Computed values

- Mg<sub>2</sub>BC (space group #160): DFT (r2SCAN) net magnetic moment 0.00 μB per atom
- K2MgI2Br2 (space group C2/m): r²SCAN+rVV10 quadrupole coupling size (Mg) 9.42 MHz, highest NQR line (Mg) 2.82 MHz, field gradient Vzz (I) -17.1 ×10²¹ V/m², field gradient's asymmetry (I) 0.50, quadrupole coupling size (I) 285 MHz, highest NQR line (I) 81.8 MHz
- MnGa<sub>2</sub>Cl<sub>4</sub> (space group #55): hybrid DFT (HSE06) computed band gap 3.25 eV
- CdZn<sub>2</sub>Te<sub>3</sub> (space group #9): DFT (r2SCAN) powder d 49.6 pm/V, largest d with pump and harmonic polarised alike 68.2 pm/V, Miller ratio 0.161 pm/V
- Ra<sub>2</sub>AgF<sub>6</sub> (space group #64): DFT (r2SCAN) other spins edge below the valence band top 0.28 eV, other spins edge above the conduction band bottom 3.40 eV
- Ta4Ir5Ga (space group Pmmm): DFT (r2SCAN) colour CIELAB (L*) 76, colour CIELAB (a*) -1, colour CIELAB (b*) -3, colour CIELAB (C*) 3
- Zr<sub>2</sub>Nb<sub>3</sub>AlGeSi<sub>2</sub> (space group #76): DFT (r2SCAN) net magnetic moment 0.00 μB per atom
- CuInTiTe3 (space group Cmcm): r²SCAN+rVV10 mean Bader charge (Cu) 0.14 e, mean Bader charge (In) 0.62 e, mean Bader charge (Ti) 1.49 e, mean Bader charge (Te) -0.75 e